| Formula | Space group | Theory | Result |
|---|---|---|---|
| HfZr2NiAu2Al3 | Amm2 | r2SCAN | elastic tensor component C11 204 GPa; elastic tensor component C12 123 GPa; elastic tensor component C13 123 GPa; elastic tensor component C22 228 GPa; elastic tensor component C23 97.6 GPa; elastic tensor component C33 224 GPa |
| orthorhombic Sn8CoLa4 | #25 | r2SCAN | elastic tensor component C11 122 GPa; elastic tensor component C12 38.9 GPa; elastic tensor component C13 37.7 GPa; elastic tensor component C22 104 GPa; elastic tensor component C23 42.7 GPa; elastic tensor component C33 59.4 GPa |
| monoclinic C3H5N5O3Zn | #9 | r2SCAN+rVV10 and r2SCAN | elastic tensor component C44 12.6 GPa; elastic tensor component C55 8.4 GPa; elastic tensor component C66 27.8 GPa; elastic tensor component C15 12.5 GPa; elastic tensor component C25 1.4 GPa; elastic tensor component C35 6.2 GPa |
| C20H44Li2N4 | P-1 | r2SCAN+rVV10 | elastic tensor component C45 -0.5 GPa; elastic tensor component C46 -0.7 GPa; elastic tensor component C56 2.3 GPa |